formula  space group  system  functional  remark  result  experimental value
CeCuGe  P6$_{3}$/mmc  biaxial ε$_{∥}$ = +0.8%, (0001) plane  HSE06 hybrid DFT  -  calculated E$_{g}$ 0.0 eV  -
cubic lithium sulfide  -  -  r2SCAN meta-GGA  -  G$_{H}$ 34.55 GPa; VRH Young's modulus 81.22 GPa; C$_{11}$ 86.47 GPa; C$_{12}$ 19.30 GPa; C$_{44}$ 35.21 GPa  -
LaPt  P6$_{3}$/mmc  -  r2SCAN meta-GGA  -  formation energy -1.2 eV atom⁻¹  LaPt (Cmcm): formation enthalpy = -199 kJ/mol (298 K, high temperature calorimetry)
triclinic DyPSe4  P-1, no. 2  -  r²SCAN+rVV10 shifted to the HSE06 gap  -  long-wavelength limit of the optical refractive index n$_{∞}$ 2.54; ε$_{inf}$ 6.46; RI at 589 nm 2.77; optical birefringence (λ → ∞) 0.208; double refraction for 589 nm light 0.261; threshold energy for direct absorption of 1 per micrometer 2.41 eV  -
RhPt  Pmmn  -  r2SCAN meta-GGA  -  electric field gradient V$_{zz}$ at Rh -0.71 ×10²¹ V/m²  -
CsLiS  P-6m2  -  HSE12  -  calculated direct gap E$_{g}$,dir 3.797 eV  -
CrW2Se4S2  Pc  -  r²SCAN+rVV10  -  PDOS(E$_{F}$) of chromium 3d orbitals per eV per atom of Cr 0.75; PDOS(E$_{F}$) of tungsten 5d orbitals per eV per atom of W 0.22; PDOS(E$_{F}$) of selenium 4p orbitals per eV per atom of Se 0.043; PDOS(E$_{F}$) of sulfur 3p orbitals per eV per atom of S 0.26  -
Hg3SSe2  I-4m2  -  r²SCAN0  doubtful: the run may have ended in a false, metastable or unconverged electronic or spin state  calculated E$_{g}$ 0.2 eV  -
Li$_{4}$SiSe$_{4}$  Cmcm  -  r2SCAN meta-GGA  -  formation energy -1.1 eV atom⁻¹  -
ScHfPt$_{4}$Al$_{2}$  P-6m2  -  r2SCAN meta-GGA  -  mean atomic volume 17 A^3/atom  -
Sc$_{2}$Pt$_{2}$Ga  C2/c  -  r2SCAN meta-GGA  -  mean Bader basin volume V$_{Bader}$ of Sc 11.1 Å^3; mean Bader basin volume V$_{Bader}$ of Pt 24.9 Å^3; mean Bader basin volume V$_{Bader}$ of Ga 17.8 Å^3  -
Sr$_{2}$YF$_{8}$  P-1  -  r2SCAN meta-GGA  -  45 component of the elastic stiffness tensor in Voigt notation 1.1 GPa; 46 component of the elastic stiffness tensor in Voigt notation 8.6 GPa; 56 component of the elastic stiffness tensor in Voigt notation 6.3 GPa  -